{"formula": "orthorhombic Ti2RhGa", "sg": "Cmmm, no. 65", "xc": "r²SCAN", "hull distance [meV atom⁻¹]": 69, "crystal binding energy relative to isolated atoms [eV per atom]": 5.04, "N(EF) [per eV per atom]": 0.63, "Sommerfeld parameter γ from the bare DOS at EF [mJ/(mol K²)]": 5.96, "theoretical density [g/cm3]": 7.37}
{"formula": "orthorhombic Sc3AgGa", "sg": "Cmcm, no. 63", "xc": "r²SCAN", "hull distance [meV atom⁻¹]": 48, "crystal binding energy relative to isolated atoms [eV per atom]": 3.94, "N(EF) [per eV per atom]": 0.64, "Sommerfeld parameter γ from the bare DOS at EF [mJ/(mol K²)]": 7.60, "theoretical density [g/cm3]": 5.04}
{"formula": "rhombohedral Sc3Zr2N4", "sg": "R-3m, no. 166", "xc": "r²SCAN", "hull distance [meV atom⁻¹]": 61, "crystal binding energy relative to isolated atoms [eV per atom]": 6.60, "N(EF) [per eV per atom]": 0.32, "Sommerfeld parameter γ from the bare DOS at EF [mJ/(mol K²)]": 6.84, "theoretical density [g/cm3]": 5.23}
{"formula": "rhombohedral SrCa2YAu4", "sg": "R-3m, no. 166", "xc": "r²SCAN", "hull distance [meV atom⁻¹]": 46, "crystal binding energy relative to isolated atoms [eV per atom]": 3.80, "N(EF) [per eV per atom]": 0.60, "Sommerfeld parameter γ from the bare DOS at EF [mJ/(mol K²)]": 11.28, "theoretical density [g/cm3]": 8.93, "ΔHf (incl. SOC) [eV per atom]": -0.840}
{"formula": "monoclinic BaMg3Pt2", "sg": "C2/m, no. 12", "xc": "r²SCAN", "hull distance [meV atom⁻¹]": 28, "crystal binding energy relative to isolated atoms [eV per atom]": 3.81, "N(EF) [per eV per atom]": 0.39, "Sommerfeld parameter γ from the bare DOS at EF [mJ/(mol K²)]": 5.52, "theoretical density [g/cm3]": 7.31, "ΔHf (incl. SOC) [eV per atom]": -0.685}
{"formula": "LaAu2InSi", "sg": "P4/nmm", "xc": "r²SCAN", "hull distance [meV atom⁻¹]": 0.0, "crystal binding energy relative to isolated atoms [eV per atom]": 4.31, "N(EF) [per eV per atom]": 0.35, "Sommerfeld parameter γ from the bare DOS at EF [mJ/(mol K²)]": 4.10, "theoretical density [g/cm3]": 10.37, "ΔHf (incl. SOC) [eV per atom]": -0.772}
{"formula": "Lu2In", "sg": "P63/mmc", "xc": "r²SCAN", "hull distance [meV atom⁻¹]": 0.0, "crystal binding energy relative to isolated atoms [eV per atom]": 4.10, "N(EF) [per eV per atom]": 0.93, "Sommerfeld parameter γ from the bare DOS at EF [mJ/(mol K²)]": 6.57, "theoretical density [g/cm3]": 9.91}
{"formula": "tetragonal Mg4ZnIn5", "sg": "P4/mmm, no. 123", "xc": "r²SCAN", "hull distance [meV atom⁻¹]": 49, "crystal binding energy relative to isolated atoms [eV per atom]": 2.11, "N(EF) [per eV per atom]": 0.37, "Sommerfeld parameter γ from the bare DOS at EF [mJ/(mol K²)]": 8.7, "theoretical density [g/cm3]": 5.52}
{"formula": "CuCoSe6", "sg": "P-1", "xc": "r²SCAN", "hull distance [meV atom⁻¹]": 80, "crystal binding energy relative to isolated atoms [eV per atom]": 3.08, "N(EF) [per eV per atom]": 0.12, "Sommerfeld parameter γ from the bare DOS at EF [mJ/(mol K²)]": 2.24, "theoretical density [g/cm3]": 5.61}
{"formula": "tetragonal Zr2AuGe2", "sg": "P4/mbm, no. 127", "xc": "r²SCAN", "hull distance [meV atom⁻¹]": 74, "crystal binding energy relative to isolated atoms [eV per atom]": 5.18, "N(EF) [per eV per atom]": 0.33, "Sommerfeld parameter γ from the bare DOS at EF [mJ/(mol K²)]": 3.85, "theoretical density [g/cm3]": 9.47, "ΔHf (incl. SOC) [eV per atom]": -0.673}
{"formula": "tetragonal La2PdAu3Al4", "sg": "P-4m2, no. 115", "xc": "r²SCAN", "hull distance [meV atom⁻¹]": 0.0, "crystal binding energy relative to isolated atoms [eV per atom]": 4.51, "N(EF) [per eV per atom]": 0.51, "Sommerfeld parameter γ from the bare DOS at EF [mJ/(mol K²)]": 12.1, "theoretical density [g/cm3]": 8.77, "ΔHf (incl. SOC) [eV per atom]": -0.883}
{"formula": "MoRhPd4", "sg": "P2/m", "xc": "r²SCAN", "hull distance [meV atom⁻¹]": 85, "crystal binding energy relative to isolated atoms [eV per atom]": 4.63, "N(EF) [per eV per atom]": 0.89, "Sommerfeld parameter γ from the bare DOS at EF [mJ/(mol K²)]": 12.60, "theoretical density [g/cm3]": 11.74}
{"formula": "cubic LaScMgGa", "sg": "F-43m, no. 216", "xc": "r²SCAN", "hull distance [meV atom⁻¹]": 120, "crystal binding energy relative to isolated atoms [eV per atom]": 3.46, "N(EF) [per eV per atom]": 0.69, "Sommerfeld parameter γ from the bare DOS at EF [mJ/(mol K²)]": 6.48, "theoretical density [g/cm3]": 4.73}
{"formula": "rhombohedral Ca4Se3", "sg": "R-3m, no. 166", "xc": "r2SCAN+rVV10", "hull distance [meV atom⁻¹]": 49, "crystal binding energy relative to isolated atoms [eV per atom]": 4.38, "N(EF) [per eV per atom]": 0.14, "Sommerfeld parameter γ from the bare DOS at EF [mJ/(mol K²)]": 2.31, "theoretical density [g/cm3]": 3.29}
{"formula": "monoclinic ZrAgZn11", "sg": "C2/m, no. 12", "xc": "r²SCAN", "hull distance [meV atom⁻¹]": 21, "crystal binding energy relative to isolated atoms [eV per atom]": 2.04, "N(EF) [per eV per atom]": 0.20, "Sommerfeld parameter γ from the bare DOS at EF [mJ/(mol K²)]": 6.0, "theoretical density [g/cm3]": 7.85}
{"formula": "cubic NiPdCuAl", "sg": "F-43m, no. 216", "xc": "r²SCAN", "hull distance [meV atom⁻¹]": 63, "crystal binding energy relative to isolated atoms [eV per atom]": 4.51, "N(EF) [per eV per atom]": 0.50, "Sommerfeld parameter γ from the bare DOS at EF [mJ/(mol K²)]": 4.72, "theoretical density [g/cm3]": 8.49}
{"formula": "tetragonal BaZn2Ge2", "sg": "P4/nmm, no. 129", "xc": "r²SCAN", "hull distance [meV atom⁻¹]": 9, "crystal binding energy relative to isolated atoms [eV per atom]": 2.98, "N(EF) [per eV per atom]": 0.29, "Sommerfeld parameter γ from the bare DOS at EF [mJ/(mol K²)]": 3.35, "theoretical density [g/cm3]": 6.36}
{"formula": "orthorhombic Y2Cu2Sn", "sg": "Cmmm, no. 65", "xc": "r²SCAN", "hull distance [meV atom⁻¹]": 42, "crystal binding energy relative to isolated atoms [eV per atom]": 4.36, "N(EF) [per eV per atom]": 0.71, "Sommerfeld parameter γ from the bare DOS at EF [mJ/(mol K²)]": 8.40, "theoretical density [g/cm3]": 6.63, "ΔHf (incl. SOC) [eV per atom]": -0.506}
{"formula": "rhombohedral Ba2CaPt7Al2", "sg": "R-3m, no. 166", "xc": "r²SCAN", "hull distance [meV atom⁻¹]": 5, "crystal binding energy relative to isolated atoms [eV per atom]": 5.42, "N(EF) [per eV per atom]": 0.32, "Sommerfeld parameter γ from the bare DOS at EF [mJ/(mol K²)]": 9.1, "theoretical density [g/cm3]": 12.18, "ΔHf (incl. SOC) [eV per atom]": -0.958}
{"formula": "hexagonal TiIrGa", "sg": "P-62m, no. 189", "xc": "r²SCAN", "hull distance [meV atom⁻¹]": 0.0, "crystal binding energy relative to isolated atoms [eV per atom]": 5.75, "N(EF) [per eV per atom]": 0.14, "Sommerfeld parameter γ from the bare DOS at EF [mJ/(mol K²)]": 0.99, "theoretical density [g/cm3]": 11.44, "ΔHf (incl. SOC) [eV per atom]": -0.860}
{"formula": "Ca4Pd2Ag", "sg": "Cm", "xc": "r²SCAN", "hull distance [meV atom⁻¹]": 43, "crystal binding energy relative to isolated atoms [eV per atom]": 3.26, "N(EF) [per eV per atom]": 0.38, "Sommerfeld parameter γ from the bare DOS at EF [mJ/(mol K²)]": 6.23, "theoretical density [g/cm3]": 4.16}
{"formula": "orthorhombic SrInGa3", "sg": "Cmcm, no. 63", "xc": "r²SCAN", "hull distance [meV atom⁻¹]": 52, "crystal binding energy relative to isolated atoms [eV per atom]": 2.95, "N(EF) [per eV per atom]": 0.29, "Sommerfeld parameter γ from the bare DOS at EF [mJ/(mol K²)]": 3.40, "theoretical density [g/cm3]": 5.76}
{"formula": "monoclinic SnTaS4", "sg": "C2/m, no. 12", "xc": "r2SCAN+rVV10", "hull distance [meV atom⁻¹]": 57, "crystal binding energy relative to isolated atoms [eV per atom]": 4.83, "N(EF) [per eV per atom]": 0.44, "Sommerfeld parameter γ from the bare DOS at EF [mJ/(mol K²)]": 6.18, "theoretical density [g/cm3]": 5.38, "ΔHf (incl. SOC) [eV per atom]": -0.803}
{"formula": "ErAu", "sg": "Pm-3m", "xc": "r²SCAN", "remark": "4f levels left out", "hull distance [meV atom⁻¹]": 32, "N(EF) [per eV per atom]": 0.46, "Sommerfeld parameter γ from the bare DOS at EF [mJ/(mol K²)]": 2.16, "theoretical density [g/cm3]": 13.67, "ΔHf (incl. SOC) [eV per atom]": -0.971}
{"formula": "cubic TiPdAuAl", "sg": "F-43m, no. 216", "xc": "r²SCAN", "hull distance [meV atom⁻¹]": 78, "crystal binding energy relative to isolated atoms [eV per atom]": 4.57, "N(EF) [per eV per atom]": 0.56, "Sommerfeld parameter γ from the bare DOS at EF [mJ/(mol K²)]": 5.24, "theoretical density [g/cm3]": 10, "ΔHf (incl. SOC) [eV per atom]": -0.643}
{"formula": "tetragonal CaRhIrGa2", "sg": "P4/nmm, no. 129", "xc": "r²SCAN", "hull distance [meV atom⁻¹]": 0.0, "crystal binding energy relative to isolated atoms [eV per atom]": 4.79, "N(EF) [per eV per atom]": 0.35, "Sommerfeld parameter γ from the bare DOS at EF [mJ/(mol K²)]": 4.10, "theoretical density [g/cm3]": 8.70, "ΔHf (incl. SOC) [eV per atom]": -0.708}
{"formula": "hexagonal CrNi7", "sg": "P-6m2, no. 187", "xc": "r²SCAN", "hull distance [meV atom⁻¹]": 58, "crystal binding energy relative to isolated atoms [eV per atom]": 4.45, "N(EF) [per eV per atom]": 1.33, "Sommerfeld parameter γ from the bare DOS at EF [mJ/(mol K²)]": 25.12, "theoretical density [g/cm3]": 8.85}
{"formula": "monoclinic Mg16Al12Sn", "sg": "Cm, no. 8", "xc": "r²SCAN", "hull distance [meV atom⁻¹]": 32, "crystal binding energy relative to isolated atoms [eV per atom]": 2.55, "N(EF) [per eV per atom]": 0.36, "Sommerfeld parameter γ from the bare DOS at EF [mJ/(mol K²)]": 24.6, "theoretical density [g/cm3]": 2.40, "ΔHf (incl. SOC) [eV per atom]": -0.010}
{"formula": "orthorhombic LaInSnBi", "sg": "Pmmm, no. 47", "xc": "r2SCAN+rVV10", "hull distance [meV atom⁻¹]": 24, "crystal binding energy relative to isolated atoms [eV per atom]": 3.85, "N(EF) [per eV per atom]": 0.47, "Sommerfeld parameter γ from the bare DOS at EF [mJ/(mol K²)]": 4.44, "theoretical density [g/cm3]": 8.53, "ΔHf (incl. SOC) [eV per atom]": -0.627}
{"formula": "cubic Nb6RuZn", "sg": "Pm-3, no. 200", "xc": "r²SCAN", "hull distance [meV atom⁻¹]": 12, "crystal binding energy relative to isolated atoms [eV per atom]": 5.96, "N(EF) [per eV per atom]": 0.56, "Sommerfeld parameter γ from the bare DOS at EF [mJ/(mol K²)]": 10.56, "theoretical density [g/cm3]": 8.84}
{"formula": "trigonal Ti8C3As2N3", "sg": "P-3m1, no. 164", "xc": "r²SCAN", "hull distance [meV atom⁻¹]": 69, "crystal binding energy relative to isolated atoms [eV per atom]": 6.35, "N(EF) [per eV per atom]": 0.36, "Sommerfeld parameter γ from the bare DOS at EF [mJ/(mol K²)]": 13.6, "theoretical density [g/cm3]": 5.58}
{"formula": "monoclinic La8CuSi2", "sg": "C2/m, no. 12", "xc": "r²SCAN", "hull distance [meV atom⁻¹]": 45, "crystal binding energy relative to isolated atoms [eV per atom]": 4.38, "N(EF) [per eV per atom]": 0.95, "Sommerfeld parameter γ from the bare DOS at EF [mJ/(mol K²)]": 24.6, "theoretical density [g/cm3]": 6.20}